DFT results

[MACE-MPA-0 (machine-learned potential)] Ca2CuO3 (Immm): volume of the conventional unit cell (Z = 2) = 154.9 Å³
[r2SCAN meta-GGA] LiVO3 (R-3c): volume of the conventional unit cell (hexagonal axes) = 272.7 Å³, number of formula units Z = 6
[DFT (PBEsol)] Ni2Pd2Si (Cmmm): volume of the conventional unit cell (10 atoms) = 131.1 Å³, volume per atom = 13.11 Å³
[r2SCAN meta-GGA] ZrZnGe2 (P4/nmm): volume of the conventional unit cell = 137.5 Å³, number of formula units Z = 2
[BEEF-vdW] TaGeSi (I4mm): volume of the conventional unit cell (6 atoms) = 93.43 Å³
[rev-vdW-DF2] Sn3Nb2SSe9 (P3m1): volume of the conventional unit cell (Z = 1) = 360.4 Å³, volume per atom = 24.03 Å³
[r2SCAN meta-GGA] Mg2Zn3S4Se (Imm2): volume of the conventional unit cell = 427.2 Å³, number of formula units Z = 2, volume per atom = 21.36 Å³
[HSE06 hybrid DFT] TeO2 (Ima2): volume of the conventional unit cell (24 atoms) = 416.4 Å³, volume per atom = 17.35 Å³
[PET-OMat-S (machine-learned potential)] RbSn2PCl6 (P4/mmm): volume of the conventional unit cell (Z = 1) = 320.4 Å³, volume per atom = 32.04 Å³
[r2SCAN meta-GGA] Sc3S2 (R-3m): volume of the conventional unit cell (hexagonal axes, 15 atoms) = 293.2 Å³, volume per atom = 19.55 Å³
[r2SCAN+SOC] Mg4Bi (P-3m1): volume of the conventional unit cell (Z = 1) = 124.3 Å³
[DFT (PBEsol)] ScCoRu (Imma): volume of the conventional unit cell (Z = 4) = 172.8 Å³
[vdW-DF-C09] SbGaSeTe2 (R3m): volume of the conventional unit cell (hexagonal axes, 15 atoms) = 413.3 Å³
[PET-OMAD-S (machine-learned potential)] KRhTe2 (P-3m1): volume of the conventional unit cell (4 atoms) = 110.2 Å³
[r2SCAN meta-GGA] ScRhIrSn (I-4m2): volume of the conventional unit cell (8 atoms) = 131.8 Å³
[r2SCAN meta-GGA] NaNdTi2O6 (Pmc2_1): volume of the conventional unit cell = 228.2 Å³, number of formula units Z = 2
[SevenNet-l3i5 (machine-learned potential)] Ca2ZrO4 (I4/mmm): volume of the conventional unit cell = 208.5 Å³, number of formula units Z = 2
[PBE+D3] YFe3 (R-3m): volume of the conventional unit cell (hexagonal axes) = 524.2 Å³, number of formula units Z = 9
[r2SCAN meta-GGA] YScCmSbO7 (Imma): volume of the conventional unit cell (44 atoms) = 568.9 Å³
[DFT (PBEsol)] Ca4Cl5F3 (P-43m): volume of the conventional unit cell = 246.6 Å³, number of atoms in the cell = 12, volume per atom = 20.55 Å³
[DFT-LDA] NiAs-type CrSb (P6_3/mmc): volume of the conventional unit cell = 73.83 Å³, number of atoms in the cell = 4, volume per atom = 18.46 Å³
[DFT (PBEsol)] BaSrMg2Si2 (P4mm): volume of the conventional unit cell = 157.8 Å³, number of atoms in the cell = 6
[r2SCAN meta-GGA] Ag2InAlO4 (Pnnm): volume of the conventional unit cell = 611.5 Å³, number of formula units Z = 6
[DFT (PBEsol)] TaNbW2C3 (R3m): volume of the conventional unit cell (hexagonal axes) = 244.4 Å³, number of formula units Z = 3
[r2SCAN meta-GGA] Hf2Ti2N3 (C2/m): volume of the conventional unit cell (14 atoms) = 168.0 Å³
[r2SCAN meta-GGA] CaC (P4/mmm): volume of the conventional unit cell (4 atoms) = 86.56 Å³
[LAK] Mg3CdO4 (Pm-3m): volume of the conventional unit cell = 86.42 Å³, number of formula units Z = 1
[Stillinger-Weber (force field)] Hg3SSeTe (P3m1): volume of the conventional unit cell = 172.3 Å³, number of atoms in the cell = 6, volume per atom = 28.72 Å³
[r2SCAN meta-GGA] KTeO2F (P1): volume of the conventional unit cell (20 atoms) = 374.2 Å³
[PBE0] Hf7ZrO16 (P1): volume of the conventional unit cell = 267.6 Å³, number of formula units Z = 1
[DFT (PBEsol)] LaAl2Ge2 (P-3m1): volume of the conventional unit cell (5 atoms) = 109.9 Å³
[r2SCAN meta-GGA] Ti3NbC2 (R-3m): volume of the conventional unit cell (hexagonal axes, Z = 6) = 483.8 Å³, volume per atom = 13.44 Å³